First-principles data

Formula & Space group & Theory & Remark & Result \\
\hline
Nb$_3$Hf$_2$ & I4/mmm, No. 139 & DFT (PBE) & - & volume of the unit cell (10 atoms) 197.2 Å³; volume per atom 19.72 Å³ \\
ordered Mg$_{0.5}$Cd$_{0.5}$Se & P3m1, No. 156 & DFT (PBE) & - & unit cell volume 113.1 Å³; number of atoms in the cell 4 \\
Zn$_3$Mn$_2$V$_5$ & Pmm2, No. 25 & r2SCAN meta-GGA & - & unit cell volume 1085 Å³; number of formula units Z 8; volume per atom 13.56 Å³ \\
TiYSbO$_6$ & P312, No. 149 & r2SCAN meta-GGA & - & unit cell volume 112.5 Å³; number of atoms in the cell 9 \\
ordered CaZr$_{0.5}$Ti$_{0.5}$O$_3$ & P4/mmm, No. 123 & DFT (PBEsol) & - & volume of the unit cell 126.5 Å³; number of atoms in the cell 10 \\
SbGa$_2$P$_3$ & I$\bar{4}$m2, No. 119 & r2SCAN meta-GGA & - & cell volume V 280.5 Å³; number of formula units Z 2 \\
Sc$_3$SiO & P4/mbm, No. 127 & MS-B86bl & - & unit cell volume (10 atoms) 164.6 Å³ \\
Ni$_2$VTiSi$_4$ & P4/mmm, No. 123 & DFT (PBEsol) & - & conventional cell volume 96.56 Å³; number of atoms in the cell 8; volume per atom 12.07 Å³ \\
Al$_4$Ir$_5$W & P4/mmm, No. 123 & r2SCAN+D3(BJ)-ATM & - & volume of the unit cell 135.9 Å³; number of formula units Z 1 \\
NaFeAs2O6 & R3 & r2SCAN meta-GGA & not the ground state & unit cell volume (hexagonal axes, 30 atoms) 369.3 Å³; volume per atom 12.31 Å³ \\
AlIrOsTi & F$\bar{4}$3m, No. 216 & DFT (PBEsol) & - & unit cell volume (Z = 4) 221.9 Å³ \\
B1 RbCl & - & PET-OMAD-S (machine-learned potential) & - & unit-cell volume 280.1 Å³; number of atoms in the cell 8 \\
Lu3ScGa2Al2O12 & R3 & SevenNet-0 (machine-learned potential) & - & unit cell volume (hexagonal axes) 654.5 Å³; number of atoms in the cell 60; volume per atom 10.91 Å³ \\
Ru$_7$Nb & P$\bar{6}$m2, No. 187 & optB86b-vdW & - & unit cell volume 112.3 Å³; number of atoms in the cell 8 \\
C8H9CoNO6 & P-1 & r2SCAN+rVV10 & - & cell volume V (Z = 2) 453.0 Å³ \\
ZrBr$_2$Cl$_2$ & P2/c, No. 13 & r2SCAN+rVV10 & - & volume of the conventional unit cell (Z = 2) 301.2 Å³ \\
HfAgCsSe$_3$ & P2$_1$/m, No. 11 & r2SCAN+rVV10 & - & cell volume (12 atoms) 337.1 Å³ \\
RhLaSi & P2$_1$3, No. 198 & DFT (PBE) & - & conventional cell volume 263.4 Å³; number of formula units Z 4; volume per atom 21.95 Å³ \\
AsCl$_2$F & P2$_1$2$_1$2$_1$, No. 19 & r2SCAN+rVV10 & - & unit-cell volume 374.6 Å³; number of formula units Z 4 \\
ordered Zr$_{0.5}$Hf$_{0.5}$N & R$\bar{3}$m, No. 166 & PET-OMAD-S (machine-learned potential) & - & unit-cell volume (hexagonal axes) 139.0 Å³; number of atoms in the cell 12 \\
CaBa$_3$Se$_4$ & Cmmm, No. 65 & PBEsol0+SOC & - & conventional cell volume 525.6 Å³; number of formula units Z 2 \\
ZrHf$_2$C$_2$N & P4/nmm, No. 129 & r2SCAN meta-GGA & - & unit cell volume (12 atoms) 148.4 Å³ \\
HfGeTe$_3$ & Pnma, No. 62 & HSE06+D3 & - & unit cell volume (20 atoms) 593.2 Å³; volume per atom 29.66 Å³ \\
WTiC & P3m1, No. 156 & r2SCAN+SOC & - & unit-cell volume 37.47 Å³; number of atoms in the cell 3 \\
AlGaZn$_2$La & Imm2, No. 44 & HSE06 hybrid DFT & - & unit-cell volume 199.5 Å³; number of atoms in the cell 10 \\
ordered Ge$_{0.25}$Si$_{0.75}$O$_2$ & C2/m, No. 12 & PET-OMat-S (machine-learned potential) & - & cell volume 202.8 Å³; number of atoms in the cell 24 \\
CdGeO$_2$ & Pnma, No. 62 & rev-vdW-DF2 & - & unit cell volume 242.3 Å³; number of atoms in the cell 16 \\
AgVZr & P4/nmm, No. 129 & rev-vdW-DF2 & - & unit cell volume (6 atoms) 105.6 Å³; volume per atom 17.60 Å³ \\
Y2GaSiI2 & P3m1 & r2SCAN meta-GGA & - & conventional cell volume 173.4 Å³; number of atoms in the cell 6 \\
ordered SrZr$_{0.5}$Ti$_{0.5}$O$_3$ & Pmm2, No. 25 & SevenNet-l3i5 (machine-learned potential) & - & cell volume V (10 atoms) 137.9 Å³; volume per atom 13.79 Å³ \\
AgCsF$_6$ & Pa$\bar{3}$, No. 205 & r2SCAN meta-GGA & - & cell volume 578.2 Å³; number of atoms in the cell 32 \\
SnNiCoSb & Pmma, No. 51 & DFT (PBEsol) & - & unit cell volume 132.3 Å³; number of formula units Z 2; volume per atom 16.53 Å³ \\